Simulation summary

Within r2SCAN, tetragonal La2Rh3GeSi4 (P-4m2, No. 115) is found to have an intensity reflection coefficient at 450 nm of 46 %, an intensity reflection coefficient at 550 nm of 46 %, an intensity reflection coefficient at 633 nm of 52 % and an intensity reflection coefficient at 650 nm of 55 %. orthorhombic TiPt5 (Cmmm, No. 65) was studied in r2SCAN, where its intensity reflection coefficient at 450 nm equals 65 %, its intensity reflection coefficient at 550 nm equals 66 %, its intensity reflection coefficient at 633 nm equals 67 % and its intensity reflection coefficient at 650 nm equals 66 %. Within r2SCAN+rVV10, rhombohedral PdPt4Te8 (R-3m, No. 166) is found to have an intensity reflection coefficient at 450 nm of 50 %, an intensity reflection coefficient at 550 nm of 53 %, an intensity reflection coefficient at 633 nm of 57 % and an intensity reflection coefficient at 650 nm of 57 %. Within r2SCAN, tetragonal Ru2VIn (P4/mmm, No. 123) is found to have an intensity reflection coefficient at 450 nm of 61 %, an intensity reflection coefficient at 550 nm of 57 %, an intensity reflection coefficient at 633 nm of 59 % and an intensity reflection coefficient at 650 nm of 59 %.